Crystal & Space group & Theory & Spectral position of the reflectivity minimum [nm] & Reflectance at the dip minimum [%] \\
\hline
Ca4C3S & #1 & r2SCAN & 610 & 22 \\
LaAg2Zn3 & P6/mmm & r2SCAN & 390 & 32 \\
SrAuGe & #194 & r2SCAN & 580 & 50 \\
V5WRu2 & I4/mmm & r2SCAN & 650 & 56 \\
ScAgGa & #12 & r2SCAN & 440 & 40 \\